formula; space group; functional; result
rhombohedral MgSb2S4; R-3m, rhombohedral; r²SCAN+rVV10; "volume of the conventional unit cell (hexagonal axes, 21 atoms) 474.6 Å³; volume per atom 22.60 Å³"
trigonal Al8La3Sr; P3m1, trigonal; r²SCAN; "volume of the conventional unit cell 272.7 Å³; number of atoms in the cell 12"
trigonal AlInYN3; P3m1, trigonal; SevenNet-0+D3(BJ) (machine-learned potential); "volume of the conventional unit cell 70.97 Å³; number of formula units Z 1"
orthorhombic CdAsP; I212121, orthorhombic; HSE06; volume of the conventional unit cell (12 atoms) 286.9 Å³
B19 IrW; -; GGA-PBEsol; "volume of the conventional unit cell (Z = 2) 58.82 Å³; volume per atom 14.71 Å³"
Ba2AuP; R-3m; r²SCAN; volume of the conventional unit cell (hexagonal axes, 12 atoms) 440.6 Å³
monoclinic Cu2SbAsS8; C2, monoclinic; rVV10; "volume of the conventional unit cell 600.2 Å³; number of formula units Z 2"
double perovskite NiSr2TeO6; C2/m, monoclinic; PET-OMat-S (machine-learned potential); volume of the conventional unit cell (20 atoms) 257.3 Å³
monoclinic Mn5Ti3P4; Pm, monoclinic; r²SCAN; volume of the conventional unit cell (12 atoms) 154.1 Å³
rhombohedral ordered Hf0.5Ti0.5C; R-3m, rhombohedral; r²SCAN; "volume of the conventional unit cell (hexagonal axes) 136.0 Å³; number of atoms in the cell 12"
tetragonal AlW4Ti5; P4/mmm, tetragonal; rMS-RPBEl; "volume of the conventional unit cell 160.0 Å³; number of formula units Z 1"
MgCu2-type Pt2Ba; -; GGA-PBE; volume of the conventional unit cell (24 atoms) 525.2 Å³